DFT results

[r2SCAN] PuAgZnAs2 (P3m1): calculated Eg^SOC = 0.00 eV
[HSE06] ZnGe15Si16S48 (P1): calculated Eg^SOC = 2.93 eV